Computed values

[r²SCAN+rVV10] Ba3LaSe4 [Cmmm, no. 65]: optical absorption per unit volume of a small spherical particle in water between 400 and 700 nm = 1.2 μm²/μm³, optical absorption per unit volume of a small spherical particle in water between 700 and 1350 nm = 18 μm²/μm³
[r2SCAN] Ca2GaSi2 [C2/m, no. 12]: optical absorption per unit volume of a small spherical particle in water between 400 and 700 nm = 12 μm²/μm³, optical absorption per unit volume of a small spherical particle in water between 700 and 1350 nm = 8.7 μm²/μm³
[r2SCAN] Mg8Ir2Ga [C2/m, no. 12]: optical absorption per unit volume of a small spherical particle in water between 400 and 700 nm = 14 μm²/μm³, optical absorption per unit volume of a small spherical particle in water between 700 and 1350 nm = 3.7 μm²/μm³
[r2SCAN] CaRhAl [Pbcm]: optical absorption per unit volume of a small spherical particle in water between 400 and 700 nm = 21 μm²/μm³, optical absorption per unit volume of a small spherical particle in water between 700 and 1350 nm = 5.6 μm²/μm³